Calculated properties

| Crystal | Space group | Method | Cell volume V (hexagonal axes) [Å³] | Number of formula units Z |
|---|---|---|---|---|
| Ge2Si3 | R3m | HSE | 633.6 | 6 |